First-principles data

We ran vdW-DF3-opt2 on eulytite (bismuth orthosilicate) and found that its unit-cell volume (Z = 4) is 1096 Å³.

When Zr6Au5In [Immm, no. 71] is calculated with r2SCAN, the unit-cell volume (Z = 2) is 480.0 Å³.